Calculated properties

## Mg<sub>4</sub>In<sub>5</sub>Ga in P4/mmm
r2SCAN results
volume: 23 Å³ per atom